DFT results

tetragonal MnPd₁₂Sn₃ (P4/mmm, No. 123) by r²SCAN => field gradient Vzz (Mn) 0.00 ×10²¹ V/m²
cubic Mn₅GaS₈ (F-43m, No. 216) by r²SCAN => field gradient Vzz (Ga) 0.00 ×10²¹ V/m²
monoclinic Na₂In₂B₂P₄O₁₆(OH)₂ (P2₁/c, No. 14) by r²SCAN => field gradient Vzz (B) 0.34 ×10²¹ V/m², field gradient's asymmetry (B) 0.41, quadrupole coupling size (B) 0.337 MHz, highest NQR line (B) 0.173 MHz
monoclinic KTe₂I₈ (C2/m, No. 12) by r²SCAN+rVV10 => field gradient Vzz (K) 0.63 ×10²¹ V/m², field gradient's asymmetry (K) 0.87, quadrupole coupling size (K) 0.925 MHz, highest NQR line (K) 0.517 MHz, field gradient Vzz (Te) -30.2 ×10²¹ V/m², field gradient's asymmetry (Te) 0.18
Al4V2O9 (P-3c1) by r²SCAN+U => field gradient Vzz (V) 9.33 ×10²¹ V/m², field gradient's asymmetry (V) 0.01, quadrupole coupling size (V) 11.7 MHz, highest NQR line (V) 2.51 MHz
rhombohedral Tl₃SrGa₃I₈ (R-3m, No. 166) by r²SCAN+rVV10 => field gradient Vzz (Tl) -2.89 ×10²¹ V/m², field gradient's asymmetry (Tl) 0.05, field gradient Vzz (Sr) 0.60 ×10²¹ V/m², field gradient's asymmetry (Sr) 0.00, quadrupole coupling size (Sr) 4.40 MHz, highest NQR line (Sr) 0.733 MHz
rhombohedral KTl₂InCl₆ (R-3, No. 148) by r²SCAN+rVV10 => field gradient Vzz (In) -0.019 ×10²¹ V/m², field gradient's asymmetry (In) 0.00, quadrupole coupling size (In) 0.348 MHz, highest NQR line (In) 0.058 MHz, field gradient Vzz (Cl) 9.93 ×10²¹ V/m², field gradient's asymmetry (Cl) 0.17
Sr2AgZn3 (Cm) by r²SCAN => field gradient Vzz (Ag) 4.97 ×10²¹ V/m², field gradient's asymmetry (Ag) 0.09
Y2NiSi (P21/m) by r²SCAN => field gradient Vzz (Ni) 8.56 ×10²¹ V/m², field gradient's asymmetry (Ni) 0.40, quadrupole coupling size (Ni) 33.5 MHz, highest NQR line (Ni) 17.2 MHz, field gradient Vzz (Si) 0.73 ×10²¹ V/m², field gradient's asymmetry (Si) 0.97
ThCr2Si2-type SrCo₂Si₂ (I4/mmm, No. 139) by r²SCAN => field gradient Vzz (Sr) -4.71 ×10²¹ V/m², field gradient's asymmetry (Sr) 0.00, quadrupole coupling size (Sr) 34.7 MHz, highest NQR line (Sr) 5.79 MHz, field gradient Vzz (Co) -3.37 ×10²¹ V/m², field gradient's asymmetry (Co) 0.00
cubic Li₆CrH₈ (Fm-3m, No. 225) by r²SCAN => field gradient Vzz (Li) 0.06 ×10²¹ V/m², field gradient's asymmetry (Li) 0.48, quadrupole coupling size (Li) 0.056 MHz, highest NQR line (Li) 0.029 MHz, field gradient Vzz (Cr) 0.00 ×10²¹ V/m²
C18H12CuIN6S2 (P-1) by r²SCAN+rVV10 => field gradient Vzz (Cu) -5.25 ×10²¹ V/m², field gradient's asymmetry (Cu) 0.17, quadrupole coupling size (Cu) 27.9 MHz, highest NQR line (Cu) 14.0 MHz, field gradient Vzz (I) 27.1 ×10²¹ V/m², field gradient's asymmetry (I) 0.57
orthorhombic RbHfTiN₃ (Cmcm, No. 63) by r²SCAN => field gradient Vzz (Rb) 12.4 ×10²¹ V/m², field gradient's asymmetry (Rb) 0.01, quadrupole coupling size (Rb) 40.1 MHz, highest NQR line (Rb) 20.0 MHz, field gradient Vzz (Hf) 10.9 ×10²¹ V/m², field gradient's asymmetry (Hf) 0.14
CrTh2N3 (Immm) by r²SCAN => field gradient Vzz (Cr) -8.94 ×10²¹ V/m², field gradient's asymmetry (Cr) 0.43, quadrupole coupling size (Cr) 32.4 MHz, highest NQR line (Cr) 16.7 MHz, field gradient Vzz (Th) -15.8 ×10²¹ V/m², field gradient's asymmetry (Th) 0.07
Sr2Pd4Bi3As (P-4m2) by r²SCAN => field gradient Vzz (Sr) -0.18 ×10²¹ V/m², field gradient's asymmetry (Sr) 0.25, quadrupole coupling size (Sr) 1.33 MHz, highest NQR line (Sr) 0.220 MHz, field gradient Vzz (As) -8.82 ×10²¹ V/m², field gradient's asymmetry (As) 0.00
orthorhombic Y₃CoAg₂ (Cmmm, No. 65) by r²SCAN => field gradient Vzz (Co) -0.48 ×10²¹ V/m², field gradient's asymmetry (Co) 0.16, quadrupole coupling size (Co) 4.89 MHz, highest NQR line (Co) 1.04 MHz
monoclinic Rh₄Si₃Sb (Pm, No. 6) by r²SCAN => field gradient Vzz (Sb) -14.8 ×10²¹ V/m², field gradient's asymmetry (Sb) 0.23, quadrupole coupling size (Sb) 194 MHz, highest NQR line (Sb) 57.7 MHz
triclinic Sr₃SnN (P-1, No. 2) by r²SCAN+rVV10 => field gradient Vzz (Sn) 15.8 ×10²¹ V/m², field gradient's asymmetry (Sn) 0.80, field gradient Vzz (N) 2.26 ×10²¹ V/m², field gradient's asymmetry (N) 0.61, quadrupole coupling size (N) 1.12 MHz, highest NQR line (N) 1.01 MHz
triclinic Tl₂PbZnBr₆ (P1, No. 1) by r²SCAN+rVV10 => field gradient Vzz (Pb) 23.7 ×10²¹ V/m², field gradient's asymmetry (Pb) 0.20, field gradient Vzz (Zn) 0.98 ×10²¹ V/m², field gradient's asymmetry (Zn) 0.51, quadrupole coupling size (Zn) 2.90 MHz, highest NQR line (Zn) 0.832 MHz
tetragonal Ca₂AgGe₂ (P4/mbm, No. 127) by r²SCAN => field gradient Vzz (Ca) 2.36 ×10²¹ V/m², field gradient's asymmetry (Ca) 0.04, quadrupole coupling size (Ca) 2.33 MHz, highest NQR line (Ca) 0.499 MHz, field gradient Vzz (Ag) 12.9 ×10²¹ V/m², field gradient's asymmetry (Ag) 0.00
monoclinic Mn₇CrO₁₆ (P2/m, No. 10) by r²SCAN+U => field gradient Vzz (Cr) 6.82 ×10²¹ V/m², field gradient's asymmetry (Cr) 0.09, quadrupole coupling size (Cr) 24.7 MHz, highest NQR line (Cr) 12.4 MHz
monoclinic LaCeN₂I (P2₁/m, No. 11) by r²SCAN+rVV10 => field gradient Vzz (I) -5.69 ×10²¹ V/m², field gradient's asymmetry (I) 1, quadrupole coupling size (I) 94.7 MHz, highest NQR line (I) 25.1 MHz
hexagonal Gd₃AlVS₇ (P6₃, No. 173) by r²SCAN => field gradient Vzz (Gd) -12.1 ×10²¹ V/m², field gradient's asymmetry (Gd) 0.28, quadrupole coupling size (Gd) 373 MHz, highest NQR line (Gd) 189 MHz, field gradient Vzz (Al) -0.19 ×10²¹ V/m², field gradient's asymmetry (Al) 0.08
tetragonal LaPtCuGa₂ (P4/nmm, No. 129) by r²SCAN => field gradient Vzz (La) 0.99 ×10²¹ V/m², field gradient's asymmetry (La) 0.00, quadrupole coupling size (La) 4.94 MHz, highest NQR line (La) 1.06 MHz, field gradient Vzz (Cu) -0.07 ×10²¹ V/m², field gradient's asymmetry (Cu) 0.00
orthorhombic Ba₂Ti₅O₉ (Pmm2, No. 25) by r²SCAN+U => field gradient Vzz (Ba) -1.93 ×10²¹ V/m², field gradient's asymmetry (Ba) 0.37, quadrupole coupling size (Ba) 11.0 MHz, highest NQR line (Ba) 5.63 MHz
triclinic C₁₂H₄₀As₂Mn₃N₈S₈ (P-1, No. 2) by r²SCAN+rVV10 => field gradient Vzz (As) -4.20 ×10²¹ V/m², field gradient's asymmetry (As) 0.38, quadrupole coupling size (As) 31.6 MHz, highest NQR line (As) 16.2 MHz
Ag2HfAs2O6 (C2/m) by r²SCAN => field gradient Vzz (As) -17.6 ×10²¹ V/m², field gradient's asymmetry (As) 0.16, quadrupole coupling size (As) 133 MHz, highest NQR line (As) 66.6 MHz
hexagonal Sc₂HfGa₆ (P6/mmm, No. 191) by r²SCAN => field gradient Vzz (Sc) -2.28 ×10²¹ V/m², field gradient's asymmetry (Sc) 0.00, quadrupole coupling size (Sc) 12.1 MHz, highest NQR line (Sc) 2.60 MHz, field gradient Vzz (Hf) -14.9 ×10²¹ V/m², field gradient's asymmetry (Hf) 0.00
tetragonal Na₂LiAsSe₄ (I-4, No. 82) by r²SCAN+rVV10 => field gradient Vzz (Li) 0.159 ×10²¹ V/m², field gradient's asymmetry (Li) 0.00, quadrupole coupling size (Li) 0.153 MHz, highest NQR line (Li) 0.077 MHz, field gradient Vzz (As) 0.38 ×10²¹ V/m², field gradient's asymmetry (As) 0.00
tetragonal BaRhZn₂Ge (P4/mmm, No. 123) by r²SCAN => field gradient Vzz (Ba) -0.32 ×10²¹ V/m², field gradient's asymmetry (Ba) 0.00, quadrupole coupling size (Ba) 1.85 MHz, highest NQR line (Ba) 0.924 MHz, field gradient Vzz (Rh) 1.64 ×10²¹ V/m², field gradient's asymmetry (Rh) 0.00
tetragonal YScPdZn (P4mm, No. 99) by r²SCAN => field gradient Vzz (Y) -2.95 ×10²¹ V/m², field gradient's asymmetry (Y) 0.00, field gradient Vzz (Sc) 1.12 ×10²¹ V/m², field gradient's asymmetry (Sc) 0.00, quadrupole coupling size (Sc) 5.95 MHz, highest NQR line (Sc) 1.28 MHz
orthorhombic MgRhGe₂ (Cmcm, No. 63) by r²SCAN => field gradient Vzz (Ge) 9.00 ×10²¹ V/m², field gradient's asymmetry (Ge) 0.25, quadrupole coupling size (Ge) 42.6 MHz, highest NQR line (Ge) 7.07 MHz